Computed values

We ran r2SCAN meta-GGA on Ca3Al2Ge3 in #63 and found that its hull distance is 53 meV atom⁻¹, its cohesive energy Ec is 3.71 eV/atom, its Fermi-level density of states is 0.05 per eV per atom, its Sommerfeld parameter γ from the bare DOS at EF is 1.04 mJ/(mol K²) and its crystal density is 3.57 g/cm^3.
When ScHf2Zr4 in R-3m is calculated with r2SCAN meta-GGA, the hull distance is 49 meV atom⁻¹, the cohesive energy Ec is 5.62 eV/atom, the Fermi-level density of states is 0.89 per eV per atom, the Sommerfeld parameter γ from the bare DOS at EF is 14.63 mJ/(mol K²), the crystal density is 7.79 g/cm^3 and the formation energy with SOC is 0.021 eV/atom.
When BaHfAu2Ga2 in P-6m2 is calculated with r2SCAN meta-GGA, the hull distance is 0.0 meV atom⁻¹, the cohesive energy Ec is 4.16 eV/atom, the Fermi-level density of states is 0.53 per eV per atom, the Sommerfeld parameter γ from the bare DOS at EF is 7.56 mJ/(mol K²), the crystal density is 10.3 g/cm^3 and the formation energy with SOC is -0.697 eV/atom.
We ran r2SCAN meta-GGA on Y5Rh4Au in #123 and found that its hull distance is 9 meV atom⁻¹, its cohesive energy Ec is 5.46 eV/atom, its Fermi-level density of states is 0.46 per eV per atom, its Sommerfeld parameter γ from the bare DOS at EF is 10.9 mJ/(mol K²), its crystal density is 8.50 g/cm^3 and its formation energy with SOC is -0.884 eV/atom.
When LuHfH4 in #123 is calculated with r2SCAN meta-GGA, the hull distance is 0.0 meV atom⁻¹, the cohesive energy Ec is 4.00 eV/atom, the Fermi-level density of states is 0.12 per eV per atom, the Sommerfeld parameter γ from the bare DOS at EF is 1.74 mJ/(mol K²), the crystal density is 10.54 g/cm^3 and the formation energy with SOC is -0.658 eV/atom.
We ran r2SCAN meta-GGA on BaSrPd2In4 in #38 and found that its hull distance is 8 meV atom⁻¹, its cohesive energy Ec is 3.39 eV/atom, its Fermi-level density of states is 0.39 per eV per atom, its Sommerfeld parameter γ from the bare DOS at EF is 7.28 mJ/(mol K²) and its crystal density is 7.16 g/cm^3.
When SrIrAl2 in #63 is calculated with r2SCAN meta-GGA, the hull distance is 0.0 meV atom⁻¹, the cohesive energy Ec is 4.75 eV/atom, the Fermi-level density of states is 0.41 per eV per atom, the Sommerfeld parameter γ from the bare DOS at EF is 3.84 mJ/(mol K²), the crystal density is 6.24 g/cm^3 and the formation energy with SOC is -0.712 eV/atom.
We ran r2SCAN meta-GGA on LaRh3As in #107 and found that its hull distance is 15 meV atom⁻¹, its cohesive energy Ec is 5.41 eV/atom, its Fermi-level density of states is 0.54 per eV per atom, its Sommerfeld parameter γ from the bare DOS at EF is 6.40 mJ/(mol K²) and its crystal density is 9.53 g/cm^3.
When Sc5Si2Sb in I4/mcm is calculated with r2SCAN meta-GGA, the hull distance is 23 meV atom⁻¹, the cohesive energy Ec is 4.84 eV/atom, the Fermi-level density of states is 0.72 per eV per atom, the Sommerfeld parameter γ from the bare DOS at EF is 13.60 mJ/(mol K²), the crystal density is 4.03 g/cm^3 and the formation energy with SOC is -0.840 eV/atom.
We ran r2SCAN+rVV10 on As4Se3 in #166 and found that its hull distance is 34 meV atom⁻¹, its cohesive energy Ec is 2.97 eV/atom, its Fermi-level density of states is 0.015 per eV per atom, its Sommerfeld parameter γ from the bare DOS at EF is 0.28 mJ/(mol K²) and its crystal density is 5.55 g/cm^3.
When Ag4SeS in Imma is calculated with r2SCAN meta-GGA, the hull distance is 48 meV atom⁻¹, the cohesive energy Ec is 2.91 eV/atom, the Fermi-level density of states is 0.02 per eV per atom, the Sommerfeld parameter γ from the bare DOS at EF is 0.30 mJ/(mol K²) and the crystal density is 7.24 g/cm^3. In experiments on Ag4SeS (aguilarite, P21/c), the density is 7.586 g/cm³ (298 K).
We ran r2SCAN+rVV10 on Sr2InSbP in #11 and found that its hull distance is 121 meV atom⁻¹, its cohesive energy Ec is 3.51 eV/atom, its Fermi-level density of states is 0.41 per eV per atom, its Sommerfeld parameter γ from the bare DOS at EF is 4.85 mJ/(mol K²), its crystal density is 4.52 g/cm^3 and its formation energy with SOC is -0.935 eV/atom.